Simulation summary

Zr4CoPt15 in No. 123 | PBE | unit cell volume: 324.4 Å³ | number of formula units Z: 1
C6H11NSe5 in P1 | r2SCAN+D3(BJ) | unit cell volume: 292.8 Å³ | number of formula units Z: 1
CsCl-type MgSc | PET-MAD-S 1.6 (machine-learned potential) | unit cell volume: 46.71 Å³ | number of atoms in the cell: 2
NaSmSiO4 in No. 62 | r2SCAN | conventional cell volume (28 atoms): 384.7 Å³
ordered Mg0.75Hg0.25Te0.75Se0.25 in No. 160 | HSE06 | cell volume V (hexagonal axes, 24 atoms): 772.3 Å³
Ca6Bi2ON in No. 225 | r2SCAN | volume of the unit cell: 919.2 Å³ | number of atoms in the cell: 40
Sr5V2Cr3O14 in No. 1 | PBE+U | unit cell volume: 330.7 Å³ | number of formula units Z: 1
ordered Sr0.5Ca0.5CO3 in No. 148 | r2SCAN | unit cell volume (hexagonal axes): 397.8 Å³ | number of atoms in the cell: 30 | volume per atom: 13.26 Å³
Sc3Ir2In in No. 123 | r2SCAN | unit cell volume (6 atoms): 112.3 Å³ | volume per atom: 18.72 Å³
HfSnO4 in No. 65 | PBEsol | volume of the conventional unit cell: 147.8 Å³ | number of atoms in the cell: 12
ScGeSbTe4 in No. 119 | PET-OMat-S (machine-learned potential) | cell volume: 431.1 Å³ | number of formula units Z: 2
KCuGaBO4 in No. 82 | MS1 | unit cell volume (Z = 2): 175.7 Å³ | volume per atom: 10.98 Å³
Hf3VN4 in No. 187 | r2SCAN-L | volume of the unit cell (Z = 1): 87.26 Å³
NaSn(C2O4)F·H2O in P-1 | r2SCAN+rVV10 | unit-cell volume: 289.9 Å³ | number of formula units Z: 2
TiFePd2 in P4/mmm | r2SCAN | conventional cell volume: 57.04 Å³ | number of formula units Z: 1
SrS2 in No. 140 | r2SCAN | unit-cell volume: 288.5 Å³ | number of formula units Z: 4
Ta2AuZn in P4/mmm | HSEsol | unit cell volume (4 atoms): 64.71 Å³
ordered CuIn0.75Ga0.25O2 in No. 12 | PBEsol | unit cell volume: 415.9 Å³ | number of atoms in the cell: 32 | volume per atom: 13.00 Å³
Al6B2N2AsP5 in No. 1 | r2SCAN | unit cell volume: 253.3 Å³ | number of atoms in the cell: 16
NaLiB12C2 in No. 6 | r2SCAN | volume of the conventional unit cell: 123.4 Å³ | number of formula units Z: 1 | volume per atom: 7.710 Å³
Cs2SiF6 in Fm-3m | SevenNet-l3i5 (machine-learned potential) | volume of the unit cell: 746.0 Å³ | number of atoms in the cell: 36
Na2LiMoF6 in No. 14 | r2SCAN+U | volume of the conventional unit cell (Z = 2): 236.8 Å³
Ba2PbSc2S6 in No. 15 | r2SCAN | unit-cell volume (44 atoms): 1105 Å³ | volume per atom: 25.11 Å³
Y3PN5 in No. 140 | r2SCAN | cell volume V: 438.8 Å³ | number of formula units Z: 4
Rh2Bi3I2 in No. 166 | r2SCAN+D4 | conventional cell volume (hexagonal axes): 592.2 Å³ | number of formula units Z: 3
L21 ZrCu2Al | MACE-MPA-0 (machine-learned potential) | unit-cell volume (16 atoms): 243.4 Å³ | volume per atom: 15.21 Å³
AgCN in No. 160 | rev-vdW-DF2 | conventional cell volume (hexagonal axes): 166.3 Å³ | number of atoms in the cell: 9
CsCoF4 in Cmcm | r2SCAN+U | cell volume V (Z = 4): 482.9 Å³
Ag2Cu2ZnCd in No. 44 | PBEsol | conventional cell volume: 190.1 Å³ | number of formula units Z: 2
BeZn7S5Se3 in No. 156 | PBEsol | volume of the unit cell (Z = 1): 315.0 Å³ | volume per atom: 19.69 Å³
AlGaAs2 in No. 26 | LDA | cell volume V: 178.8 Å³ | number of formula units Z: 2
SrO in No. 194 | r2SCAN+D3(BJ) | cell volume V: 66.79 Å³ | number of formula units Z: 2 | volume per atom: 16.70 Å³